First-principles data

compound; symmetry; case; method; remark; result
Ba3O; Cmme; -; r2SCAN; -; formation enthalpy -1.38 eV atom⁻¹
2H-MoTe2; P63/mmc; holes; HSE06+SOC; -; "900 K Seebeck coefficient when doped to 1e+18 carriers per cubic centimeter 556 uV/K; 900 K Seebeck coefficient when doped to 1e+19 carriers per cubic centimeter 520 uV/K; 900 K Seebeck coefficient when doped to 1e+20 carriers per cubic centimeter 325 uV/K; 900 K Seebeck coefficient when doped to 1e+21 carriers per cubic centimeter 147 uV/K"
alpha-Al₂O₃; -; Fe-for-Al substitution; HSE06; -; "net spin magnetic moment ms at defect charge +2 3 μ_B; net spin magnetic moment ms at defect charge +1 2 μ_B; net spin magnetic moment ms at defect charge 0 5 μ_B; net spin magnetic moment ms at defect charge -1 4 μ_B; net spin magnetic moment ms at defect charge -2 3 μ_B"
ZrNb2Sb; Cmcm; -; r2SCAN; -; volume per atom 20.4 Å^3/atom
BeZnTe₂; No. 122; -; PBE0; doubtful: it includes the strain energy of another functional's geometry; energy relative to the P4̄m2 phase -12.14 meV per atom
In₂Ga₂Te₃; No. 166; -; rev-vdW-DF2; -; net spin moment 0.00 μ_B/atom
Ti3AuGa2; P4/mmm; -; r2SCAN; -; "shortest Ti–Ga bond length 2.78 Å; Au–Au nearest-neighbor distance 2.84 Å"
Cmcm YBO3(100) on Cmcm BaPdS2(110); -; -; r2SCAN+rVV10; -; shortest nearest-neighbour distance across the interface 2.54 Å
HgZn2SeTe2; Imm2; -; PBEsol+D3(BJ); -; mh* (harmonic average over directions) 0.082 mₑ
AcFeO3; Imma; -; r2SCAN+U; -; spacing between the uppermost valence band and the next one of like spin 0.00 eV
wurtzite-derived Mg₂SbN₃; No. 36; H interstitial, in the growth that favours it most; r2SCAN with HSE06 band edges; -; midgap formation energy 0.42 eV
SrCu₂Ga; No. 166; -; r2SCAN; -; "electrical resistivity along the a axis at 300 K 10 μΩ-cm; resistivity ρc at T = 300 K 98 μΩ-cm"
Rh2PdSi; P4/mmm; -; r2SCAN; -; "ε″ (interband, 0.5 eV) 55; ε″ (interband, 0.75 eV) 40; ε″ (interband, 1 eV) 33; ε″ (interband, 1.25 eV) 31; ε″ (interband, 1.5 eV) 27; ε″ (interband, 2 eV) 19"
CuAsSe₂; No. 8; -; r2SCAN+rVV10; -; "reflectivity for light of wavelength 450 nm 40 %; reflectivity for light of wavelength 550 nm 37 %; reflectivity for light of wavelength 633 nm 36 %; reflectivity for light of wavelength 650 nm 36 %"
Ba6Sb2PI3; C2/m; 121Sb Mössbauer spectrum; r2SCAN+rVV10; -; "antimony isomer shift referenced to InSb 1.16 mm/s; Sb quadrupole coupling constant -2.06 mm/s; principal component of the electric field gradient at the antimony site 4.71 ×10²¹ V/m²; Sb-site field-gradient asymmetry parameter 0.00"
ScAl₇N₈; No. 8; Zr-for-Sc substitution, in the growth that favours it most; r2SCAN with HSE06 band edges; further charges may be stable; midgap formation energy 0.39 eV